Simulation summary

the Sc₂Pt₂In (201) surface (space group No. 127) (terminated by Pt over Sc) was studied in DFT-r2SCAN, where its electron work function equals 3.89 eV.

the alpha-manganese(II) selenide (311) surface (space group No. 225) (terminated by half a plane of Se over Mn) was studied in DFT-r2SCAN, where its sphere-integrated magnetisation of the outermost manganese atoms equals 4.25 Bohr magnetons.

A film with its surfaces parallel to the (112̄0) planes of CdInSbSe (thickness ≈ 9 Å, indices referred to the ordered cell, Bi substituted for the outermost Sb) was studied in DFT-HSE06, where its CBM depth below vacuum equals 3.46 eV.

Within DFT-r2SCAN, TiMoB2 (space group Amm2) is found to have a Ti 3d PDOS at E_F (states/eV/Ti atom) of 0.25, a Mo 4d PDOS at E_F (states/eV/Mo atom) of 0.35 and a B 2p PDOS at E_F (states/eV/B atom) of 0.033.

Within DFT-r2SCAN, La₂Pd₄InP₃ (space group No. 115) is found to have an ε″ (interband, 3 eV) of 11 and an ε″ (interband, 5 eV) of 8.4.

PtInGa (space group No. 129) was studied in DFT-PBEsol, where its DOS near E_F (about ±0.2 eV) equals 0.402 states/eV per atom.

TiMo₂C₂ (space group No. 15) was studied in DFT-r2SCAN, where its E_f equals -0.41 eV per atom.

Co(OH)Cl (space group P63mc) was studied in r2SCAN+U+rVV10, where its electron band mass equals 30.00 m₀.